crystal	space group	system	theory	mean surface energy [J/m²]	filled surface states above valence top [eV]	empty surface states below conduction bottom [eV]	mean tensile surface stress averaged over directions [N/m]
cubic Hf1 O8 Sr6 (210)	Fm$\bar{3}$m	terminated by Sr$_2$O$_2$ (out of Sr$_4$O$_2$), with O beneath and, on the other side, O-terminated, with 2 Sr (out of Sr$_4$O$_2$) and O beneath	DFT (r2SCAN)	1.09	0.90	0.85	0.4